DFT results

DFT (r2SCAN) predicts that Np-237 Moessbauer spectrometry of CdNp2F11 (No. 72) has a neptunium isomer shift referenced to NpAl2 of -23 mm/s.